Computed values

Formula; Space group; Theory; Reflectivity for light of wavelength 450 nm [%]; Reflectivity for light of wavelength 550 nm [%]; Reflectivity for light of wavelength 633 nm [%]; Reflectivity for light of wavelength 650 nm [%]
orthorhombic Fe₂NiIr; Pmmm; r²SCAN; 65; 67; 66; 65
tetragonal PdAuZn₅; P4/mmm; r²SCAN; 66; 76; 78; 79